First-principles data

Calculations on Y2PtSb (No. 38) with r2SCAN+rVV10 yield a σ_abs/V for a small spherical nanoparticle in water at λ = 400–700 nm of 12 μm²/μm³ and a σ_abs/V for a small spherical nanoparticle in water at λ = 700–1350 nm of 6.6 μm²/μm³.
Calculations on Sb4As3 (No. 166) with r2SCAN+rVV10 yield a σ_abs/V for a small spherical nanoparticle in water at λ = 400–700 nm of 8.0 μm²/μm³ and a σ_abs/V for a small spherical nanoparticle in water at λ = 700–1350 nm of 2.6 μm²/μm³.
With r2SCAN, we obtain for TaW8Mo3 (No. 12) a σ_abs/V for a small spherical nanoparticle in water at λ = 400–700 nm of 10 μm²/μm³ and a σ_abs/V for a small spherical nanoparticle in water at λ = 700–1350 nm of 4.6 μm²/μm³.
With r2SCAN, we obtain for La2Pd2Pb (No. 127) a σ_abs/V for a small spherical nanoparticle in water at λ = 400–700 nm of 16 μm²/μm³ and a σ_abs/V for a small spherical nanoparticle in water at λ = 700–1350 nm of 6.7 μm²/μm³.
With r2SCAN, we obtain for Ba2MgAg4Al3 (No. 115) a σ_abs/V for a small spherical nanoparticle in water at λ = 400–700 nm of 28 μm²/μm³ and a σ_abs/V for a small spherical nanoparticle in water at λ = 700–1350 nm of 5.0 μm²/μm³.
Calculations on Ti4CoGe (No. 124) with r2SCAN yield a σ_abs/V for a small spherical nanoparticle in water at λ = 400–700 nm of 12 μm²/μm³ and a σ_abs/V for a small spherical nanoparticle in water at λ = 700–1350 nm of 5.0 μm²/μm³.
With r2SCAN+rVV10, we obtain for Ba2GaBi3 (No. 25) a σ_abs/V for a small spherical nanoparticle in water at λ = 400–700 nm of 13 μm²/μm³ and a σ_abs/V for a small spherical nanoparticle in water at λ = 700–1350 nm of 8.0 μm²/μm³.
Calculations on CaAu11Si (No. 12) with r2SCAN yield a σ_abs/V for a small spherical nanoparticle in water at λ = 400–700 nm of 24 μm²/μm³ and a σ_abs/V for a small spherical nanoparticle in water at λ = 700–1350 nm of 3.5 μm²/μm³.
Calculations on Y8RhGa2 (No. 12) with r2SCAN yield a σ_abs/V for a small spherical nanoparticle in water at λ = 400–700 nm of 19 μm²/μm³ and a σ_abs/V for a small spherical nanoparticle in water at λ = 700–1350 nm of 5.4 μm²/μm³.
With r2SCAN, we obtain for Y2RuAl (No. 123) a σ_abs/V for a small spherical nanoparticle in water at λ = 400–700 nm of 14 μm²/μm³ and a σ_abs/V for a small spherical nanoparticle in water at λ = 700–1350 nm of 6.1 μm²/μm³.
Calculations on LaIn3 (No. 221) with r2SCAN yield a σ_abs/V for a small spherical nanoparticle in water at λ = 400–700 nm of 17 μm²/μm³ and a σ_abs/V for a small spherical nanoparticle in water at λ = 700–1350 nm of 3.3 μm²/μm³.
Calculations on BaPd3Au9 (No. 12) with r2SCAN yield a σ_abs/V for a small spherical nanoparticle in water at λ = 400–700 nm of 20 μm²/μm³ and a σ_abs/V for a small spherical nanoparticle in water at λ = 700–1350 nm of 5.8 μm²/μm³.
With r2SCAN, we obtain for Zr2MoAl (No. 123) a σ_abs/V for a small spherical nanoparticle in water at λ = 400–700 nm of 8.8 μm²/μm³ and a σ_abs/V for a small spherical nanoparticle in water at λ = 700–1350 nm of 4.7 μm²/μm³.
Calculations on Fe2TiAl (No. 123) with r2SCAN yield a σ_abs/V for a small spherical nanoparticle in water at λ = 400–700 nm of 12 μm²/μm³ and a σ_abs/V for a small spherical nanoparticle in water at λ = 700–1350 nm of 5.8 μm²/μm³.
Calculations on GdI (R-3m) with r2SCAN+rVV10 yield a σ_abs/V for a small spherical nanoparticle in water at λ = 400–700 nm of 14 μm²/μm³ and a σ_abs/V for a small spherical nanoparticle in water at λ = 700–1350 nm of 5.0 μm²/μm³.
Calculations on BaPt2Si2 (No. 15) with r2SCAN yield a σ_abs/V for a small spherical nanoparticle in water at λ = 400–700 nm of 19 μm²/μm³ and a σ_abs/V for a small spherical nanoparticle in water at λ = 700–1350 nm of 6.0 μm²/μm³.